[r2SCAN+rVV10 with HSE06 band edges] Janus SnSeS, substitutional N on the Se site: unpaired electrons (charge +1) = 0.00, unpaired electrons (charge 0) = 1, unpaired electrons (charge -1) = 0.00
[r2SCAN meta-GGA] Y3NbFe8 (R3m): nearest neighbours (Fe–Fe) = 2.52 Å, nearest neighbours (Nb–Fe) = 2.93 Å, nearest neighbours (Y–Fe) = 2.94 Å
[HSE06 hybrid DFT] monoclinic Al4InNPAs3 (Cm, No. 8), on the lattice of Al4GaNPAs3: theoretical band gap = 1.62 eV
[DFT (PBEsol)] tetragonal Mg2GdCu (I4/mmm, No. 139), on the lattice of Mg2GdAg: density of states within about 0.4 eV of the Fermi level = 1.179 states/eV per atom, shear modulus (Hill average) = 11.12 GPa, Young's modulus (Hill average) = 30.50 GPa, largest spin moment on one atom = 7.161 μB, Poisson's ratio (Hill average) = 0.371, longitudinal speed of sound in a polycrystal = 3.220 km/s
[WC] cubic SnS (Fm-3m, No. 225), on the lattice of ZnS (remark: without LO-TO splitting): highest zone-center phonon = 284 cm⁻¹
[DFT (PBEsol)] trigonal Ru4IrCo9 (P3m1, No. 156), substitutional Mn on the Co site (site 2 of 9), 11.1% Mn: lattice constant a = 2.589 Å, lattice constant c = 28.01 Å, mean distance from the doped site to its 12 nearest neighbours = 2.490 Å, change in volume per atom = -0.525 %
[PET-OMAD-S+D3(BJ) (machine-learned potential)] orthorhombic N3Cl (Cmc21, No. 36), at 4 GPa: lowest optical phonon at the zone centre (negative if imaginary) = 96.19 cm⁻¹
[r2SCAN+rVV10 with HSE06 band edges] orthorhombic Nb2PS10 (P21212, No. 18), substitutional As on the S site, site 4c at 0.17 0.11 0.6, in the growth that favours it most: formation energy with Fermi level in mid gap = 1.37 eV
[r2SCAN meta-GGA] monoclinic Sr2TbRuO6 (P21/c, No. 14), (111) surface: surface energy = 1.25 J/m²
[r2SCAN meta-GGA] zircon-type TbCrO4, (101) surface, top layer O, then CrO and O: surface energy = 0.93 J/m²
[r2SCAN+rVV10] Lu2MgSe4 (Fd-3m): theoretical band gap = 1.84 eV
[r2SCAN with HSE06 band edges] B8 BaO, substitutional Cl on the O site (remark: further charges may be stable): transition level above valence band (+1/0) = 3.79 eV, transition level below conduction band (+1/0) = 0.02 eV